Calculated properties

r2SCAN+U predicts that Mg2VO3(10-12) surface [P-3m1] has a surface energy of 1.19 J/m². PBEsol predicts that Mg2Rh3Sb(01-12) surface [R-3m] has a surface energy of 1.38 J/m². r2SCAN gives the (201) surface of Mo2MnB2 [P4/mbm] a surface energy of 3.01 J/m². PBEsol predicts that Zr3NbCu2(101) surface [P4/mmm] (9.3 Å slab) has a surface energy of 2.08 J/m². r2SCAN predicts that the (011) surface of beta-Tl3VO4 [Imm2] (another cut) (remark: perhaps lowered by a distortion) has a surface energy of 0.35 J/m². r2SCAN gives the (11-20) surface of Nb2W3Mo4 [P-3m1] a surface energy of 3.11 J/m². r2SCAN predicts that CsHg2GaSe4(001) surface [I222] (4.6 Å slab) has a surface energy of 0.14 J/m². r2SCAN+rVV10 gives KSrPS4(010) surface [Pnma] (half a plane of S termination above KSrPS2) a surface energy of 0.36 J/m². r2SCAN predicts that Al2WN4(101) surface [I-42d] (remark: may be polar) has a surface energy of 2.53 J/m². r2SCAN predicts that the (150) surface of La2Pt4Ga3 [Cmce] has a surface energy of 1.12 J/m². r2SCAN+U gives clinopyroxene CaNiGe2O6(110) surface a surface energy of 0.93 J/m². r2SCAN gives LiTaAl2(211) surface [P4/mmm] a surface energy of 1.86 J/m². r2SCAN gives the (010) surface of HfZr2Ti2N5 [Immm] (8.9 Å film) a surface energy of 1.55 J/m². HSE06 gives Hf5Zn(010) surface [Cmmm] (12.9 Å slab) (remark: doubtful: it includes the strain energy of another functional's geometry) a surface energy of 2.05 J/m². r2SCAN+U+rVV10 gives the (10-11) surface of Fr4MnCl6 [R-3c] (no spin) a surface energy of 0.27 J/m². r2SCAN+rVV10 gives the (110) surface of zinc-blende GaP [F-43m] a surface energy of 1.06 J/m². In experiments on it, the surface energy is 1.9 J/m² (zinc-blende, (110) face).